Computed values

* copper telluride (Cu₃Te₂) [P4mm, No. 99]: WC unit cell volume 94.65 Å³, number of formula units Z 1, volume per atom 18.93 Å³
* gold indium antimonide (Au₄In₃Sb) [Pmm2, No. 25]: GGA-PBEsol volume of the conventional unit cell 167.4 Å³, number of formula units Z 1
* ordered Ba₀.₂₅Ca₀.₇₅Se [Imma, No. 74]: r²SCAN unit cell volume (32 atoms) 933.0 Å³, volume per atom 29.15 Å³
* Bh CoPt: SevenNet-l3i5 (machine-learned potential) volume of the conventional unit cell (Z = 1) 27.43 Å³
* GaAl2N2As [I-4m2]: PET-OMAD-S (machine-learned potential) volume of the conventional unit cell 169.4 Å³, number of atoms in the cell 12
* strontium titanium tin oxide (Sr₂TiSnO₆) [P4/mcc, No. 124]: optB88-vdW volume of the unit cell 256.8 Å³, number of formula units Z 2, volume per atom 12.84 Å³
* intermetallic SrNiGa₂ [Cmcm, No. 63]: SevenNet-l3i5 (machine-learned potential) conventional cell volume (16 atoms) 338.0 Å³, volume per atom 21.12 Å³
* intermetallic RuAl₇ [P1̄, No. 2]: GGA-PBEsol unit cell volume (8 atoms) 120.7 Å³, volume per atom 15.09 Å³